Computed values

Mn₄N₃ in Cmmm / r2SCAN meta-GGA / cell volume V 141.7 Å³ / number of formula units Z 2 / volume per atom 10.12 Å³
CdSe in Fm-3m / SCAN / cell volume V 183.4 Å³ / number of atoms in the cell 8